Au3SiP7 (P21/m); r2SCAN; E_form -0.13 eV/atom
HfZrV6N8 (Fmmm); SevenNet-0 (machine-learned potential); E_form -1.18 eV/atom